Simulation summary

formula, space group, case, functional, remark, result
"Ge–MgS heterointerface, (110) orientation, at the in-plane lattice constant of GaAs", -, -, HSE06+SOC, -, hole barrier from the first layer into the second 3.32 eV; computed first layer's gap 0.711 eV; computed second layer's gap 4.53 eV
K (110) on an YOF (0001) substrate, -, -, r²SCAN+rVV10, this method failed a lab check: a work of adhesion's change between two substrates, work of separation 0.200 J/m²; work of adhesion (at most twice the metal's surface energy) 0.196 J/m²; contact angle 61.1 degrees
Ni5Al, "Cmmm, #65", "Zn_Al, 1/6 substitution", PBEsol, -, substitution energy 1.22 eV
K3Tl2O4, "C2/c, #15", -, r2SCAN, -, resistivity times mean free path along worst axis 335 ×10⁻¹⁶ Ω m²
BaPtGe2Si, "I4mm, #107", -, r2SCAN, -, interband ε2 (3 eV) 17; interband ε2 (5 eV) 8.0
"InxGa1−xP (x = 0.8125)–In0.8125Ga0.1875As0.625P0.375 heterointerface, (001) orientation, at the in-plane lattice constant of InP", -, -, HSE06+SOC, -, electron barrier from the first layer into the second -0.299 eV; hole barrier from the first layer into the second -0.274 eV; computed first layer's gap 1.368 eV; computed second layer's gap 0.796 eV
AgAl5, P-3m1, -, r2SCAN, -, mean Bader basin volume (Ag) 19.0 Å³; mean Bader basin volume (Al) 15.6 Å³
IrCo5Al6, "Cmmm, #65", -, PBEsol, -, energy of formation -0.66 eV per atom
Pd2S3, Pmmn, "sheet, 1 layer", vdW-DF-cx, -, cleavage energy 0.33 J/m²
PbCdIn2I6, R3, -, r²SCAN+rVV10, -, field gradient Vzz (Pb) 2.17 ×10²¹ V/m²; field gradient's asymmetry (Pb) 0.00; field gradient Vzz (Cd) 0.65 ×10²¹ V/m²; field gradient's asymmetry (Cd) 0.00
Pd2CuAu2, C2/m, -, r2SCAN, -, mean interband ε2 from 800 to 2500 nm 28
AmGe(PO4)2, "C2/m, #12", -, r2SCAN, -, computed least direct gap 0.24 eV; computed band gap with spin-orbit coupling 0.00 eV
Mn4Pd3Au8, P4/mmm, -, r2SCAN, -, states at the Fermi level 0.31 per eV per atom
Ti12CoIn3, P4/mmm, -, r2SCAN, -, plasma frequency 2.01 eV; rms Fermi velocity 1.90 ×10⁵ m/s; resistivity times mean free path 25.7 ×10⁻¹⁶ Ω m²; lowest plasma frequency 1.89 eV; highest plasma frequency 2.07 eV; resistivity times mean free path along best axis 24.3 ×10⁻¹⁶ Ω m²
Ge2Sn4Se5Te, P3m1, -, PET-OMAD-S (machine-learned potential), -, energy of formation -0.34 eV per atom
BaSr2Po3, P-3m1, -, r²SCAN+rVV10, -, mean Bader basin volume (Ba) 29.9 Å³; mean Bader basin volume (Sr) 21.6 Å³; mean Bader basin volume (Po) 58.6 Å³